Computed values

According to PBE, LaRuGe3 [I4mm] has a volume of the conventional unit cell of 202.7 Å³ and a number of formula units Z of 2.

According to PBEsol, InO$_6$Sc$_2$Y [No. 155] has a volume of the unit cell (hexagonal axes, 30 atoms) of 366.7 Å³.

At the MACE-MPA-0 (machine-learned potential) level, NbNiB [P-62m] shows a conventional cell volume (9 atoms) of 99.81 Å³ and a volume per atom of 11.09 Å³.

According to HISS+SOC, CdCl$_6$K$_2$Sn [No. 148] has a unit cell volume (hexagonal axes) of 887.7 Å³ and a number of formula units Z of 3.

According to PET-OMAD-S (machine-learned potential), LiMg2Hg [Fm-3m] has a volume of the unit cell (16 atoms) of 301.2 Å³ and a volume per atom of 18.83 Å³.

At the r2SCAN level, TiN [Pm-3m] shows a volume of the conventional unit cell of 69.84 Å³ and a number of formula units Z of 3.

According to PBEsol, Mo$_4$Nb$_5$ [No. 164] has a unit cell volume (Z = 1) of 147.7 Å³ and a volume per atom of 16.41 Å³.

According to r2SCAN, TaFeP [Pnma] has a unit cell volume of 149.2 Å³ and a number of formula units Z of 4.